According to r²SCAN, CaWON2 [P1] has a formation energy relative to the convex hull of 44 meV per atom, a cohesion energy of 6.02 eV per atom, a crystallographic density Dx of 6.83 g/cm3 and a formation energy with SOC of -1.513 eV per atom.